DFT results

When a substitutionally disordered alloy of LuV0.5As0.5O4 (space group I4_1/amd) is calculated with HSE, the calculated band gap is 4.99 eV.
We ran r2SCAN + spin-orbit coupling on LaGeSbO6 (space group P312) and found that its valence spin splitting is 1 meV and its conduction spin splitting is 0.00 meV.